Computed values

When Ti3MoIr2 (Cmmm) (+1% biaxial strain in the (001) plane) is calculated with PBEsol, the lowest optical phonon at the zone centre (negative if imaginary) is 110.9 cm⁻¹. We ran SevenNet-l3i5 (machine-learned potential) on LaPdZn (No. 62) (uniaxially strained by +2% along [001]) (remark: doubtful: it relaxed to a cell whose proportions differ from the given one's by over 8%) and found that its volume is 22.0 Å³ per atom. We ran r2SCAN on the (11-20) surface of Ba4H6O (P63mc) and found that its surface energy is 0.36 J/m². When the cubic PbSe(111)/hexagonal Si3N4(10-10) interface is calculated with r2SCAN+rVV10, the work of separation is 1.51 J/m², the shortest distance across is 2.21 Å and the interface dipole is -2.02 eV. We ran r2SCAN with HSE06 band edges on Tc3Zr on a-Al2O3 (remark: a learned potential made the glass; doubtful) and found that its hole barrier is 4.343 eV. When F incorporated on the O sublattice in BaPd(PO4)2 (No. 12) (site multiplicity 4, Wyckoff letter i, coordinates 0.32, 0, 0.88) is calculated with HSE06 (remark: further charges may be stable), the transition level above valence band (+1/0) is 1.62 eV and the transition level below conduction band (+1/0) is 0.98 eV. We ran HSE06 on Ba2IrZnO6 (Fm-3m) (at 6 GPa) (remark: not the ground state) and found that its net magnetic moment is 0.30 μB per atom. When HfZrCoCu (F-43m) is calculated with r2SCAN, the volume is 16.6 Å³ per atom.